DFT results

- Na3VSi4O11·H2O (P-1): r2SCAN+U cell volume V (44 atoms) 520.1 Å³, volume per atom 11.82 Å³
- Cd3Zn2S3Te2 (Cm): Stillinger-Weber (force field) cell volume V 521.6 Å³, number of formula units Z 2, volume per atom 26.08 Å³
- Ca2IrI (No. 166): r2SCAN+rVV10 unit cell volume (hexagonal axes, Z = 3) 337.2 Å³
- LaHfGe (No. 129): HSE06 unit-cell volume 152.8 Å³, number of atoms in the cell 6
- LaSeO3F (No. 11): r2SCAN conventional cell volume (Z = 2) 233.7 Å³
- HfSnSb (No. 129): r2SCAN cell volume 141.4 Å³, number of atoms in the cell 6, volume per atom 23.56 Å³
- HfSi2N4 (P21/m): PET-OMAD-S (machine-learned potential) unit cell volume 171.5 Å³, number of formula units Z 2, volume per atom 12.25 Å³
- Cs2NH5 (No. 8): HSE06 unit cell volume 341.6 Å³, number of formula units Z 2
- Sr3GaGe3 (No. 12): r2SCAN cell volume 751.5 Å³, number of formula units Z 4, volume per atom 26.84 Å³
- HgMg3S2Te2 (No. 156): WC volume of the conventional unit cell 225.8 Å³, number of atoms in the cell 8
- HfV2C (No. 65): LDA cell volume (8 atoms) 103.2 Å³, volume per atom 12.91 Å³
- BiScSe3 (No. 11): HSE06 conventional cell volume 287.4 Å³, number of formula units Z 2
- Ca2SnO4 (Pbam): MACE-MPA-0 (machine-learned potential) cell volume V 189.1 Å³, number of atoms in the cell 14
- SrCa3Hg8 (No. 8): HSE06 (remark: doubtful) unit cell volume 637.5 Å³, number of atoms in the cell 24
- K6YZr4Se10 (No. 166): r2SCAN+rVV10 cell volume V (hexagonal axes) 1716 Å³, number of formula units Z 3, volume per atom 27.24 Å³
- SrNi4O8 (R-3m): CHGNet 0.3.0 (machine-learned potential) unit-cell volume (hexagonal axes, Z = 3) 508.8 Å³, volume per atom 13.05 Å³